monoclinic C18H14N4OS (P2_1) was studied in r2SCAN+rVV10, where its H–N nearest-neighbor distance equals 1.04 Å, its C–H nearest-neighbor distance equals 1.08 Å, its C–O nearest-neighbor distance equals 1.25 Å, its C–N nearest-neighbor distance equals 1.31 Å, its C–C nearest-neighbor distance equals 1.34 Å and its C–S nearest-neighbor distance equals 1.73 Å. monoclinic SrPb3Sn2Se6 (C2/m) was studied in r2SCAN+rVV10, where its Sn–Se nearest-neighbor distance equals 3.00 Å, its Pb–Se nearest-neighbor distance equals 3.05 Å and its Sr–Se nearest-neighbor distance equals 3.06 Å. Rb3Mn2O8 (R-3m) was studied in r2SCAN+U, where its Mn–O nearest-neighbor distance equals 1.61 Å and its Rb–O nearest-neighbor distance equals 2.90 Å. tetragonal Y2MnNi4P3 (P-4m2) was studied in DFT-r2SCAN, where its Ni–P nearest-neighbor distance equals 2.22 Å, its Mn–Ni nearest-neighbor distance equals 2.35 Å and its Y–P nearest-neighbor distance equals 2.92 Å. tetragonal Pr2Pd2Pb (P4/mbm) was studied in DFT-r2SCAN, where its Pd–Pd nearest-neighbor distance equals 2.77 Å, its Pr–Pd nearest-neighbor distance equals 2.98 Å and its Pd–Pb nearest-neighbor distance equals 3.17 Å. Within r2SCAN+rVV10, rock salt PbTe is found to have a Pb–Te nearest-neighbor distance of 3.25 Å. Within DFT-r2SCAN, orthorhombic Ce2BiCuS5 (Pnma) is found to have a Cu–S nearest-neighbor distance of 2.27 Å, a Bi–S nearest-neighbor distance of 2.70 Å and a Ce–S nearest-neighbor distance of 2.92 Å. Within DFT-r2SCAN, tetragonal Ag2ZnGa (P4/mmm) is found to have an Ag–Zn nearest-neighbor distance of 2.73 Å and an Ag–Ga nearest-neighbor distance of 2.80 Å. Within r2SCAN+rVV10, rhombohedral Tl4Y3PuSe8 (R-3m) is found to have an Y–Se nearest-neighbor distance of 2.87 Å, a Pu–Se nearest-neighbor distance of 2.91 Å and a Tl–Se nearest-neighbor distance of 3.27 Å. YZnGa3 (I4mm) was studied in DFT-r2SCAN, where its Zn–Ga nearest-neighbor distance equals 2.36 Å and its Y–Ga nearest-neighbor distance equals 3.17 Å. Within DFT-r2SCAN, orthorhombic NbRh2 (Pnma) is found to have a Nb–Rh nearest-neighbor distance of 2.67 Å. rhombohedral Mn4CrS8 (R-3m) was studied in DFT-r2SCAN, where its Mn–S nearest-neighbor distance equals 2.38 Å and its Cr–S nearest-neighbor distance equals 2.43 Å.